Calculated properties

CrSiO2 (P2/c) / r2SCAN+U / energy above the hull (EAH) 615 meV/atom / density of states at the Fermi energy 0.16 per eV per atom / bare linear specific-heat coefficient γb 1.48 mJ/(mol K²) / mass density 4.36 g/cm^3
La6AuGe2 (Immm) / DFT (r2SCAN) / energy above the hull (EAH) 90 meV/atom / cohesive energy per atom 4.50 eV per atom / density of states at the Fermi energy 0.94 per eV per atom / bare linear specific-heat coefficient γb 19.80 mJ/(mol K²) / mass density 6.98 g/cm^3 / energy of formation including the spin-orbit interaction -0.638 eV per atom
La3Y3MgS8 (R-3m) / DFT (r2SCAN) / energy above the hull (EAH) 26 meV/atom / cohesive energy per atom 5.60 eV per atom / density of states at the Fermi energy 0.27 per eV per atom / bare linear specific-heat coefficient γb 9.6 mJ/(mol K²) / mass density 4.41 g/cm^3
Sr2CoSbN (P4/mmm) / DFT (r2SCAN) / energy above the hull (EAH) 71 meV/atom / cohesive energy per atom 3.90 eV per atom / density of states at the Fermi energy 0.62 per eV per atom / bare linear specific-heat coefficient γb 7.25 mJ/(mol K²) / mass density 5.31 g/cm^3 / energy of formation including the spin-orbit interaction -0.769 eV per atom